At the r2SCAN+rVV10 level, amorphous As38Se37Te25 (remark: a learned potential made the glass) shows a specific mass of 4.85 g/cm³.

According to r2SCAN shifted to the HSE06 gap, DyHoTm2N4 in P2/m has a n∞ of 3.01, an ion-clamped dielectric constant of 9.05, a refractive index at 589 nm of 2.97, a birefringence Δn at long wavelengths of 0.003, a 589 nm birefringence of 0.006 and an optical absorption edge at 1 μm⁻¹ (direct transitions only) of 1.31 eV.